Within DFT (r2SCAN), B1 scandium monoselenide is found to have a logarithmic average phonon frequency ω_log in r2SCAN of 8.0 meV, an intrinsic London penetration depth calculated with r²SCAN of 51 nm, a ξ0 (clean limit, r2SCAN) of 31 nm and a relative spread of the superconducting gap Δk across the Fermi surface in r2SCAN of 62 %.